| compound | symmetry | theory | result |
|---|---|---|---|
| La2AuGa3 | Fmmm | DFT (r2SCAN) | PDOS(E$_{F}$) of lanthanum 5d orbitals per eV per atom of La 0.97; PDOS(E$_{F}$) of lanthanum 4f orbitals per eV per atom of La 0.088; PDOS(E$_{F}$) of gold 5d orbitals per eV per atom of Au 0.093; PDOS(E$_{F}$) of gallium 4s orbitals per eV per atom of Ga 0.009; PDOS(E$_{F}$) of gallium 4p orbitals per eV per atom of Ga 0.48 |
| monoclinic Ca$_{2}$Pd$_{6}$P | C2/m | DFT (r2SCAN) | PDOS(E$_{F}$) of calcium 3d orbitals per eV per atom of Ca 0.17; PDOS(E$_{F}$) of palladium 4d orbitals per eV per atom of Pd 0.22; PDOS(E$_{F}$) of phosphorus 3p orbitals per eV per atom of P 0.55 |
| orthorhombic La$_{3}$PdSi$_{3}$ | Imm2 | DFT (r2SCAN) | PDOS(E$_{F}$) of lanthanum 5d orbitals per eV per atom of La 0.73; PDOS(E$_{F}$) of lanthanum 4f orbitals per eV per atom of La 0.069; PDOS(E$_{F}$) of palladium 4d orbitals per eV per atom of Pd 0.11; PDOS(E$_{F}$) of silicon 3p orbitals per eV per atom of Si 0.22 |
| TiNbN2 | P4/mmm | DFT (r2SCAN) | PDOS(E$_{F}$) of titanium 3d orbitals per eV per atom of Ti 0.79; PDOS(E$_{F}$) of niobium 4d orbitals per eV per atom of Nb 0.65; PDOS(E$_{F}$) of nitrogen 2p orbitals per eV per atom of N 0.13 |